DFT results

At the r2SCAN+DMFT at 600 K with a fixed double counting, paramagnetic level, MoMnIr6 [P-6m2] (double counting: fixed, bands: r2scan, kelvin: 600) shows a paramagnetic DMFT band gap of 0.0 eV and an equal-time local moment from DMFT of 2.81 μB.
According to r²SCAN, HfZr2NiPd3As4 [Pm, No. 6] has an ωp of 1.01 eV, a square root of the mean-square Fermi velocity of 2.69 ×10⁵ m/s, a ρ0λ product of 138 ×10⁻¹⁶ Ω m², a ħω_p,min of 0.77 eV, a max. plasma freq. of 1.14 eV and a ρ × λ (best axis) of 102 ×10⁻¹⁶ Ω m².
According to r2SCAN+U, Li6CoOF6 [C2/m, No. 12] has a hole effective mass along the b axis of 1.6 m_e and a hole effective mass along c of 1.9 m_e.
At the N12-SX level, InAlS3 [R32, No. 155] shows a theoretical smallest direct gap of 2.866 eV.
At the r2SCAN+rVV10 level, ilmenite-type TlSbO3 [R-3] shows a density-of-states mass of conduction electrons of 4.2 m_e, an effective density of states in the conduction band at room temperature of 2.1e+20 per cm³, an energy of the next conduction band above the lowest one of 1.48 eV, an effective mass of holes of 0.87 m_e, a density-of-states mass md* for holes of 0.86 m_e and a valence band effective density of states Nv at room temperature of 2e+19 per cm³.
At the r²SCAN level, Y2MgPd2 [P4/mbm, No. 127] shows an elastic stiffness C11 of 103 GPa, an elastic stiffness C12 of 65.6 GPa, an elastic stiffness C13 of 70.4 GPa, an elastic stiffness C33 of 109 GPa, an elastic stiffness C44 of 34.7 GPa and an elastic stiffness C66 of 35.5 GPa.
According to HSE, Cs2ScAlTe4 [C2, No. 5] has a directionally averaged hole effective mass (harmonic mean) of 1.017 m_e and an energy of mixing ΔE_mix (reference states: CsAlTe2 and CsScTe2, both in space group C2/c) of -16.73 meV atom⁻¹.
According to r²SCAN, HfZr3Pt2 [P4mm, No. 99] has a modulus of rigidity of 60.7 GPa, a Young modulus of 160 GPa, a Poisson's ratio (μ) of 0.32, a density of 11.8 g/cm3, a bulk modulus under hydrostatic loading of 147 GPa and an AU of 0.42.
According to r²SCAN, Rb2U2O7 [P2_1/c, No. 14] has an electron effective mass along b of 4.3 m_e and an electron mass parallel to the c-axis of 5.0 m_e.
At the r²SCAN level, Na3Nd2ErS6 [C2/m] (remark: 4f levels left out) shows an E_hull of 6 meV atom⁻¹ and a density of 4.19 g/cm3.
According to HSE06 + spin-orbit coupling, holes in Al10Si2O19 [Pm, No. 6] (remark: The holes are so heavy that they may hop rather than move in bands, which the calculation assumes) has an absolute Seebeck coefficient S(T = 600 K) at doping level N = 1e+18 cm⁻³ of 796 uV/K, an absolute Seebeck coefficient S(T = 600 K) at doping level N = 1e+19 cm⁻³ of 597 uV/K, an absolute Seebeck coefficient S(T = 600 K) at doping level N = 1e+20 cm⁻³ of 398 uV/K and an absolute Seebeck coefficient S(T = 600 K) at doping level N = 1e+21 cm⁻³ of 190 uV/K.
According to r²SCAN, LiY2Ti2O5S2 [Immm, No. 71] has an elastic stiffness C44 of 82.2 GPa, an elastic stiffness C55 of 45.9 GPa and an elastic stiffness C66 of 89.1 GPa.